According to r²SCAN, barium tetrafluoroborate (C2/m, no. 12) has an electron density of states mass of 1.0 m_e, an effective density of conduction states at 300 K of 2.7e+19 per cm³, a distance to the next conduction band of 0.70 eV, a hole mass of 17 m_e, a hole density of states mass of 17 m_e and an effective density of valence states at 300 K of 1.8e+21 per cm³.
At the r²SCAN level, Ba2LuBiO6 (R-3) shows an electron density of states mass of 0.37 m_e, an effective density of conduction states at 300 K of 5.7e+18 per cm³, a distance to the next conduction band of 3.14 eV, a hole mass of 1.3 m_e, a hole density of states mass of 5.1 m_e and an effective density of valence states at 300 K of 2.9e+20 per cm³.
According to r2SCAN+rVV10, HgP2 (P63/mmc, no. 194) has an electron density of states mass of 0.96 m_e, an effective density of conduction states at 300 K of 2.4e+19 per cm³, a distance to the next conduction band of 0.03 eV, a hole mass of 0.22 m_e, a hole density of states mass of 0.35 m_e and an effective density of valence states at 300 K of 5.2e+18 per cm³.
At the r2SCAN+U+rVV10 level, double perovskite cesium sodium iron chloride (Fm-3m, no. 225) shows an electron density of states mass of 12 m_e, an effective density of conduction states at 300 K of 9.8e+20 per cm³, a distance to the next conduction band of its spin of 0.00 eV, a hole mass of 2.5 m_e, a hole density of states mass of 4.5 m_e and an effective density of valence states at 300 K of 2.4e+20 per cm³.
At the r2SCAN+rVV10 level, Tl4HgCl4 (I4/m) shows an electron density of states mass of 3.2 m_e, an effective density of conduction states at 300 K of 1.4e+20 per cm³, a distance to the next conduction band of 0.00 eV, a hole mass of 0.50 m_e, a hole density of states mass of 0.78 m_e and an effective density of valence states at 300 K of 1.7e+19 per cm³.
At the r²SCAN level, Zn3BeO4 (Pmn21, no. 31) shows an electron density of states mass of 0.30 m_e, an effective density of conduction states at 300 K of 4.1e+18 per cm³, a distance to the next conduction band of 3.76 eV, a hole mass of 1.8 m_e, a hole density of states mass of 2.0 m_e and an effective density of valence states at 300 K of 7.2e+19 per cm³.
According to r2SCAN+rVV10, KCuAsCl6 (C2) has an electron density of states mass of 5.2 m_e, an effective density of conduction states at 300 K of 3e+20 per cm³, a distance to the next conduction band of its spin of 2.40 eV, a hole mass of 5.1 m_e, a hole density of states mass of 4.6 m_e and an effective density of valence states at 300 K of 2.5e+20 per cm³.
At the r2SCAN+rVV10 level, W2MoSe6 (P-6m2, no. 187) shows an electron density of states mass of 2.5 m_e, an effective density of conduction states at 300 K of 9.8e+19 per cm³, a distance to the next conduction band of 0.22 eV, a hole mass of 0.98 m_e, a hole density of states mass of 0.94 m_e and an effective density of valence states at 300 K of 2.3e+19 per cm³.
According to r2SCAN+rVV10, Cd8Te7Se (F-43m, no. 216) has an electron density of states mass of 0.099 m_e, an effective density of conduction states at 300 K of 7.8e+17 per cm³, a distance to the next conduction band of 1.00 eV, a hole mass of 0.60 m_e, a hole density of states mass of 1.7 m_e and an effective density of valence states at 300 K of 5.7e+19 per cm³.
At the r2SCAN+rVV10 level, C3H9AlCl3P (P21/m) shows an electron density of states mass of 3.2 m_e, an effective density of conduction states at 300 K of 1.4e+20 per cm³, a distance to the next conduction band of 0.00 eV, a hole mass of 2.2 m_e, a hole density of states mass of 7.1 m_e and an effective density of valence states at 300 K of 4.8e+20 per cm³.
At the r2SCAN+U level, Zn2VO(PO4)2 (I4cm, no. 108) shows an electron density of states mass of 20 m_e, an effective density of conduction states at 300 K of 2.3e+21 per cm³, a distance to the next conduction band of its spin of 0.00 eV, a hole density of states mass of 31 m_e, an effective density of valence states at 300 K of 4.3e+21 per cm³ and a distance to the next valence band of its spin of 1.20 eV.
At the r²SCAN level, Na3La2(BO3)3 (Amm2, no. 38) shows an electron density of states mass of 0.60 m_e, an effective density of conduction states at 300 K of 1.2e+19 per cm³, a distance to the next conduction band of 1.09 eV, a hole mass of 5.2 m_e, a hole density of states mass of 7.0 m_e and an effective density of valence states at 300 K of 4.6e+20 per cm³.
At the r2SCAN+rVV10 level, LaPuNBr3 (C2/m, no. 12) shows an electron density of states mass of 22 m_e, an effective density of conduction states at 300 K of 2.5e+21 per cm³, a distance to the next conduction band of its spin of 0.00 eV, a hole density of states mass of 21 m_e, an effective density of valence states at 300 K of 2.5e+21 per cm³ and a distance to the next valence band of its spin of 0.13 eV.
At the r²SCAN level, CaBi3O(PO4)3 (P21/m, no. 11) shows an electron density of states mass of 2.0 m_e, an effective density of conduction states at 300 K of 7.1e+19 per cm³, a distance to the next conduction band of 0.76 eV, a hole mass of 2.4 m_e, a hole density of states mass of 4.1 m_e and an effective density of valence states at 300 K of 2.1e+20 per cm³.
According to r2SCAN+rVV10, Zr3TeI7 (P3m1, no. 156) has an electron density of states mass of 2.3 m_e, an effective density of conduction states at 300 K of 8.5e+19 per cm³, a distance to the next conduction band of its spin of 0.14 eV, a distance to the conduction bottom of the other spin of 0.38 eV, a hole mass of 7.7 m_e and a hole density of states mass of 6.4 m_e.
According to r2SCAN+U, MgNiCl4 (Imma, no. 74) has an electron density of states mass of 8.8 m_e, an effective density of conduction states at 300 K of 6.6e+20 per cm³, a distance to the next conduction band of its spin of 0.00 eV, a hole mass of 1.9 m_e, a hole density of states mass of 6.1 m_e and an effective density of valence states at 300 K of 3.8e+20 per cm³.
At the r²SCAN level, BaSrNF (R3m) shows an electron density of states mass of 0.64 m_e, an effective density of conduction states at 300 K of 1.3e+19 per cm³, a distance to the next conduction band of 1.22 eV, a hole mass of 12 m_e, a hole density of states mass of 34 m_e and an effective density of valence states at 300 K of 5e+21 per cm³.
At the r²SCAN level, SrZrO2S (P4mm, no. 99) shows an electron density of states mass of 2.2 m_e, an effective density of conduction states at 300 K of 8e+19 per cm³, a distance to the next conduction band of 0.83 eV, a hole mass of 1.3 m_e, a hole density of states mass of 3.1 m_e and an effective density of valence states at 300 K of 1.4e+20 per cm³.
At the r2SCAN+rVV10 level, AgBi2US6 (R3, no. 146) shows an electron density of states mass of 12 m_e, an effective density of conduction states at 300 K of 1.1e+21 per cm³, a distance to the next conduction band of its spin of 0.08 eV, a hole density of states mass of 23 m_e, an effective density of valence states at 300 K of 2.8e+21 per cm³ and a distance to the next valence band of its spin of 0.15 eV.
At the r2SCAN+rVV10 level, strontium zirconium selenide (Pnma, no. 62) shows an electron density of states mass of 0.70 m_e, an effective density of conduction states at 300 K of 1.5e+19 per cm³, a distance to the next conduction band of 0.05 eV, a hole mass of 0.45 m_e, a hole density of states mass of 0.50 m_e and an effective density of valence states at 300 K of 8.8e+18 per cm³.
According to r2SCAN+rVV10, Tl2US3 (P21/m, no. 11) has an electron density of states mass of 7.3 m_e, an effective density of conduction states at 300 K of 4.9e+20 per cm³, a distance to the next conduction band of its spin of 0.00 eV, a hole mass of 3.3 m_e, a hole density of states mass of 5.8 m_e and an effective density of valence states at 300 K of 3.5e+20 per cm³.
At the r²SCAN level, K2CaSi4O10 (P-1, no. 2) shows an electron density of states mass of 0.53 m_e, an effective density of conduction states at 300 K of 9.6e+18 per cm³, a distance to the next conduction band of 1.48 eV, a hole mass of 17 m_e, a hole density of states mass of 13 m_e and an effective density of valence states at 300 K of 1.2e+21 per cm³.
According to r2SCAN+rVV10, NaGaP2Se6 (P-31c, no. 163) has an electron density of states mass of 0.27 m_e, an effective density of conduction states at 300 K of 3.5e+18 per cm³, a distance to the next conduction band of 0.62 eV, a hole mass of 3.3 m_e, a hole density of states mass of 8.9 m_e and an effective density of valence states at 300 K of 6.7e+20 per cm³.
At the r2SCAN+rVV10 level, Li2TlPdBr6 (P-1, no. 2) shows an electron density of states mass of 1.9 m_e, an effective density of conduction states at 300 K of 6.5e+19 per cm³, a distance to the next conduction band of its spin of 0.16 eV, a hole mass of 2.0 m_e, a hole density of states mass of 2.4 m_e and an effective density of valence states at 300 K of 9.6e+19 per cm³.